Calculated properties

1. Y₂Zr₂Ag [I4/mmm]: SevenNet-0 (machine-learned potential) (remark: doubtful: it relaxed to a cell whose proportions differ from the given one's by over 8%) bulk modulus K 54 GPa